formula; symmetry; method; remark; result
YZr3N4; P63/mmc; PET-OMAD-S (machine-learned potential); -; "unit cell volume (16 atoms) 196.7 Å³; volume per atom 12.29 Å³"
CuZr; Cm; MEAM (force field); -; unit cell volume (Z = 8) 277.0 Å³
Tl2MoI2Cl4; C2/m; r²SCAN+U+rVV10; -; unit cell volume (18 atoms) 548.1 Å³
VRh3; Pm-3m; SCAN; -; "unit cell volume 53.12 Å³; number of formula units Z 1"
Fe2CrMoO6; R3; r²SCAN+U; -; unit cell volume (hexagonal axes, 30 atoms) 315.6 Å³
Ti2CrZn; P4/mmm; SCAN; -; unit cell volume (4 atoms) 58.07 Å³
CaWO4; I41/a; M06-SX; -; "unit cell volume 318.0 Å³; number of atoms in the cell 24"
NaZnN; P42/mmc; r²SCAN; -; "unit cell volume 89.58 Å³; number of atoms in the cell 6; volume per atom 14.93 Å³"
BiSbTe3; R3m; r²SCAN+D3(BJ); -; unit cell volume (hexagonal axes, 15 atoms) 507.8 Å³
Ba2ZnV2O8; P21/c; optB86b-vdW; -; "unit cell volume 785.2 Å³; number of atoms in the cell 52"
BiNbC2; P63mc; PET-OMAD-S+D3(BJ) (machine-learned potential); -; "unit cell volume (8 atoms) 138.5 Å³; volume per atom 17.31 Å³"
EuSm2Se4; I-42d; PBE+U; -; unit cell volume (28 atoms) 721.0 Å³
PdCu3; P63/mmc; r²SCAN; -; "unit cell volume (8 atoms) 99.02 Å³; volume per atom 12.38 Å³"
chalcopyrite CuInS2; I-42d; PET-OMat-S+D3(BJ) (machine-learned potential); -; "unit cell volume 334.4 Å³; number of formula units Z 4; volume per atom 20.90 Å³"
MgTiN2; Fd-3m; r²SCAN; -; unit cell volume (64 atoms) 623.4 Å³
MgY2Ni9; R3m; r²SCAN; doubtful; "unit cell volume (hexagonal axes) 489.1 Å³; number of atoms in the cell 36"